Calculated properties

Ca1 Ge2 Sc1 Zn2 [P-3m1, no. 164], lattice fixed to that of CaScCu2Ge2 by r2SCAN => density of states N(E) averaged over approximately E_F ± 0.2 eV 0.339 states/eV per atom
Au1 Cu2 Li1 [I-4m2, no. 119], under biaxial strain of +0.8% in the (110) plane by vdW-DF3-opt1 => density of states N(E) averaged over approximately E_F ± 0.2 eV 0.259 states/eV per atom, average v_F 9.858 10⁵ m/s, total energy per atom referenced to zero strain 0.602 meV per atom, average in-plane stress (tensile positive) 1.622 GPa
ordered In0.5Ga0.5Se [R-3m, no. 166] by WC => density of states N(E) averaged over approximately E_F ± 0.2 eV 0.405 states/eV per atom, average v_F 7.406 10⁵ m/s
elemental gallium-III [I4/mmm, no. 139] by LDA => density of states N(E) averaged over approximately E_F ± 0.2 eV 0.340 states/eV per atom, average v_F 17.47 10⁵ m/s
Ge1 Si1 Te2 Y4 [Cmmm, no. 65] by r2SCAN => density of states N(E) averaged over approximately E_F ± 0.2 eV 0.213 states/eV per atom
Ba2 Ir1 O4 [I4/mmm, no. 139], lattice fixed to that of Sr2IrO4 by r2SCAN (remark: doubtful: the cells may be in different spin or electronic states, so their differences needn't come from the stated change) => density of states N(E) averaged over approximately E_F ± 0.2 eV 0.428 states/eV per atom, Voigt–Reuss–Hill shear modulus 62.50 GPa, E_Hill 170.7 GPa, c11 345.0 GPa, c12 177.9 GPa
Al4 Pd5 Y1 [P4/mmm, no. 123], -1.5% [100] uniaxial strain by r2SCAN => density of states N(E) averaged over approximately E_F ± 0.2 eV 0.378 states/eV per atom
Ru8 Si1 [I4/mmm, no. 139] by HSE06 => density of states N(E) averaged over approximately E_F ± 0.2 eV 0.620 states/eV per atom
CoPdAgIn [Pmmm], +3% shear strain between [001] and [010] by vdW-DF-C09 (remark: doubtful: it relaxed to a cell whose proportions differ from the given one's by over 8%) => density of states N(E) averaged over approximately E_F ± 0.2 eV 0.943 states/eV per atom, average v_F 2.006 10⁵ m/s, spin polarization near E_F -71.76 %, largest on-site spin moment 1.137 Bohr magnetons, total energy per atom referenced to zero strain 2.280 meV per atom, τ 1.584 GPa
Sc2 Se1 Sn1 [R-3m, no. 166] by LDA => density of states N(E) averaged over approximately E_F ± 0.2 eV 0.703 states/eV per atom, average v_F 2.748 10⁵ m/s, Voigt–Reuss–Hill shear modulus 19.49 GPa, E_Hill 54.23 GPa, c11 99.12 GPa, c12 61.85 GPa
AlB2-type ZrB2 [P6/mmm], +2.25% shear strain between [11-20] and [1-100] by PBEsol => density of states N(E) averaged over approximately E_F ± 0.2 eV 0.102 states/eV per atom, total energy per atom referenced to zero strain 4.316 meV per atom, τ 6.086 GPa
Mn2RhB2 [Cmmm], +3% shear strain between [010] and [001] by HSE06 => density of states N(E) averaged over approximately E_F ± 0.2 eV 0.219 states/eV per atom, spin polarization near E_F 36.17 %, largest on-site spin moment 3.768 Bohr magnetons, total energy per atom referenced to zero strain 4.056 meV per atom, τ 4.049 GPa